DFT results

Within r²SCAN, SnZnZr4C2 (space group P-6m2) is found to have a cell volume V (Z = 1) of 140.7 Å³. Within r²SCAN, D019 AlZr3 is found to have a cell volume V (Z = 2) of 168.7 Å³. 1212-phase Cu2CaBa2TlO7 was studied in r²SCAN+rVV10, where its cell volume V equals 181.0 Å³, its number of formula units Z equals 1 and its volume per atom equals 13.92 Å³. ReLa2O5 (space group I4/m) was studied in r²SCAN+rVV10, where its cell volume V equals 477.8 Å³, its number of formula units Z equals 4 and its volume per atom equals 14.93 Å³. Within PET-OMat-S (machine-learned potential), AuNiY2Mg (space group Cmmm) is found to have a cell volume V of 441.7 Å³, a number of atoms in the cell of 20 and a volume per atom of 22.09 Å³. AgMg2Sr (space group Cmcm) was studied in GGA-PBEsol, where its cell volume V equals 418.6 Å³ and its number of atoms in the cell equals 16. Within r²SCAN, VB (space group I41/amd) is found to have a cell volume V of 143.4 Å³, a number of atoms in the cell of 16 and a volume per atom of 8.961 Å³. anatase-type SnO2 was studied in rSCAN, where its cell volume V (Z = 4) equals 162.3 Å³ and its volume per atom equals 13.53 Å³. HfZrTi2O8 (space group P2) was studied in r²SCAN, where its cell volume V equals 153.4 Å³ and its number of formula units Z equals 1. LiNa2Cs2Br5 (space group C2/m) was studied in r²SCAN, where its cell volume V (20 atoms) equals 674.1 Å³. Within vdW-DF2, SrAu2ZnSn (space group I-4m2) (remark: doubtful: it relaxed to a cell whose proportions differ from the given one's by over 8%) is found to have a cell volume V (10 atoms) of 267.9 Å³. Within GGA-PBEsol, RhNb (space group P2/m) is found to have a cell volume V of 91.99 Å³ and a number of atoms in the cell of 6. In2NP (space group P3m1) was studied in PET-OMat-S (machine-learned potential), where its cell volume V (4 atoms) equals 84.12 Å³. NiPdSi2 (space group Pmc2_1) was studied in GGA-PBEsol, where its cell volume V equals 105.4 Å³ and its number of atoms in the cell equals 8. Within SevenNet-l3i5 (machine-learned potential), Mg3Pd6Ag2Au (space group C2/m) is found to have a cell volume V (24 atoms) of 390.5 Å³. Within r²SCAN, In3Y2N5 (space group P3m1) is found to have a cell volume V (80 atoms) of 1214 Å³ and a volume per atom of 15.18 Å³. InIr2Sc (space group Fm-3m) was studied in r²SCAN, where its cell volume V (Z = 4) equals 264.2 Å³. Within GGA-PBEsol, TiCrC2 (space group R-3m) is found to have a cell volume V (hexagonal axes, Z = 3) of 107.3 Å³. Au3Mn4Y (space group P4/mmm) was studied in r²SCAN, where its cell volume V (Z = 2) equals 280.3 Å³ and its volume per atom equals 17.52 Å³. Within HSE, Hf3MgAg2Se8 (space group R-3m) is found to have a cell volume V (hexagonal axes) of 1060 Å³ and a number of formula units Z of 3. Within r²SCAN, Na2Mo2O11Se2 (space group C2/c) is found to have a cell volume V (Z = 4) of 916.6 Å³ and a volume per atom of 13.48 Å³. CdZn4Mg3S2Se2Te4 (space group P1) was studied in HSE, where its cell volume V equals 431.9 Å³ and its number of formula units Z equals 1. BiAuLi2 (space group Pnma) was studied in r²SCAN+D4, where its cell volume V (Z = 4) equals 303.4 Å³. Within DFT-LDA, SnSi3 (space group Pmn2_1) is found to have a cell volume V of 179.8 Å³ and a number of atoms in the cell of 8.